Within r2SCAN+SOC, rock-salt GaP [Fm-3m] is found to have a density of states within about 0.2 eV of the Fermi energy of 0.510 states/eV per atom and an average v_F of 8.109 10⁵ m/s.
TaV5 [Cmmm] was studied in r2SCAN, where its density of states within about 0.2 eV of the Fermi energy equals 1.590 states/eV per atom, its direction-averaged ω_p equals 6.104 eV and its orientationally averaged ρλ figure of merit equals 5.038 10⁻¹⁶ Ω m².
Within r2SCAN, In6Al2O [Fm-3m] is found to have a density of states within about 0.2 eV of the Fermi energy of 0.420 states/eV per atom.
Within v2-sregTM, the Mg2Ga(10-10) surface [P-62m] (13.4 Å slab) is found to have a density of states within about 0.2 eV of the Fermi energy of 0.305 states/eV per atom.